Calculated properties

Formula & Space group & Theory & Result \\
\hline
Ag1 Au5 & P-62m & PET-OMat-S (machine-learned potential) & cell volume V (6 atoms) 107.7 Å³ \\
Hf2Rh2SiTe & P-4m2 & DFT-r2SCAN & cell volume 115.7 Å³; number of atoms in the cell 6; volume per atom 19.29 Å³ \\
Ba1 Bi1 Na1 O6 Zr1 & I-4m2 & DFT-PBE & unit cell volume 296.7 Å³; number of atoms in the cell 20 \\
Cu2 O13 Ti6 & C2/m & DFT-r2SCAN & unit cell volume 534.2 Å³; number of atoms in the cell 42 \\